Simulation summary

| compound | space group | case | functional | remark | result |
|---|---|---|---|---|---|
| Ca2Pt3Si | P6_3/mmc, #194 | - | r²SCAN | - | bulk modulus K 135 GPa |
| wakefieldite (O4VY) | - | arsenic substitutional on vanadium (As_{V}), sublattice concentration 1/8 | r²SCAN+rVV10 | - | substitution energy E_sub 3.96 eV |
| PmPr2S6Tl3 | C2/m, #12 | - | r²SCAN+rVV10 shifted to the HSE06 gap | 4f levels left out | calculated offset of the absorption onset above the band gap 0.80 eV; direct optical absorption onset E_onset at 10 μm⁻¹ 3.78 eV; optical absorption coefficient for vertical transitions at a wavelength of 589 nm 0.00 per μm; maximum theoretical PV efficiency for a 0.5-micrometer-thick absorber (direct absorption only) 3.5 % |
| Au2MgSc2 | P4/mbm, #127 | - | r²SCAN | - | ρλ product along the least favorable axis 15.9 ×10⁻¹⁶ Ω m² |
| Cr2Fe | P-3m1, #164 | 2.5 GPa | GGA-PBEsol | - | minimum optical phonon frequency ω_min at the Γ point (imaginary modes negative) 151.5 1/cm |
| BiInS2Te | P2_1/m, #11 | - | HSE | - | calculated monolayer band gap 1.79 eV |
| PbPu2Ru | P4/mmm, #123 | - | r²SCAN | - | cell volume per atom 24.1 A^3/atom |
| CaF3Na | Pnma, #62 | - | r²SCAN | - | EFG tensor eigenvalue V_zz for Na -1.09 ×10²¹ V/m²; Na quadrupolar asymmetry parameter η_Q 0.09; unsigned quadrupole coupling constant (QCC) of Na 2.73 MHz; highest NQR transition frequency for Na 1.37 MHz; EFG tensor eigenvalue V_zz for Ca 1.71 ×10²¹ V/m²; Ca quadrupolar asymmetry parameter η_Q 0.20 |
| C11H16Cl2CuN4 | P-1, #2 | - | r²SCAN+rVV10 | - | bulk modulus K 21 GPa |
| Cu2GaGe | Fm-3m, #225 | - | r²SCAN | - | net magnetization 0.00 μB per atom |
| FeRu5V4 | P4/mmm, #123 | - | r²SCAN | - | DOS(E_F) 0.89 per eV per atom |
| AsBrTe | P3m1, #156 | - | r²SCAN+rVV10 shifted to the HSE06 gap | - | calculated offset of the absorption onset above the band gap 0.12 eV; direct optical absorption onset E_onset at 10 μm⁻¹ 1.91 eV; optical absorption coefficient for vertical transitions at a wavelength of 589 nm 15 per μm; maximum theoretical PV efficiency for a 0.5-micrometer-thick absorber (direct absorption only) 28.2 % |